Computed values

r2SCAN+rVV10 predicts that W3MoSe8 (P-6m2) has a magnetic moment per formula unit of 0.00 μB.

DFT (PBEsol) predicts that Hf4Y2NaC2N5 (R-3m) has a magnetic moment per formula unit of 0.00 μB.

DFT (r2SCAN) gives PtMnSc2 (Fm-3m) a magnetic moment per formula unit of 3.9 μB.

DFT (PBE) predicts that Mn3Fe2 (I4/mmm) (remark: not the ground state) has a magnetic moment per formula unit of 7.16 μB.

r2SCAN+rVV10 gives Bi2RhSr6 (P-62m) a magnetic moment per formula unit of 0.00 μB.

r2SCAN+rVV10 gives SnHf2PbSe2S4 (Pmn21) a magnetic moment per formula unit of 0.00 μB.

r2SCANh predicts that PtSc15Ge8Se32 (C2/m) (remark: the magnetic order is undecided) has a magnetic moment per formula unit of 1.00 μB.

rev-vdW-DF2 gives PtCuFe2 (P4/mmm) a magnetic moment per formula unit of 6.05 μB.

DFT (PBEsol) gives Sn4Pd4Co3 (P3m1) a magnetic moment per formula unit of 0.47 μB.

DFT (r2SCAN) predicts that Hf3Cu2Ag (P4/nmm) (remark: the magnetic order is undecided) has a magnetic moment per formula unit of 1.12 μB.

DFT (PBE) predicts that Sr2ZnP2 (Cmc21) has a magnetic moment per formula unit of 0.00 μB.

vdW-DF-C09 gives FeMoPBi (Pm) (remark: another spin order may be lower) a magnetic moment per formula unit of 0.94 μB.

hybrid DFT (HSE06) gives CuGeSiP3 (Cm) a magnetic moment per formula unit of 0.00 μB.

DFT (r2SCAN) gives Al6Cu6Y (Immm) a magnetic moment per formula unit of 0.00 μB.

r2SCAN+rVV10 predicts that Tl2PoI6 (Fm-3m) has a magnetic moment per formula unit of 0.00 μB.

PBE+U gives WCr6O12 (R-3) (remark: other calculations of this phase find no net moment) a magnetic moment per formula unit of 17.99 μB.